Computed values

Compound, Method, Interfacial separation [Å]
Bi(0001) on YF3(111) (β-YF3 structure), r2SCAN+rVV10, 2.38